HfC₂N₄ [Pbcn], absolute temperature 300 K by DFT-r2SCAN => heat capacity at constant volume (C_v) 1.65 MJ/(m³ K)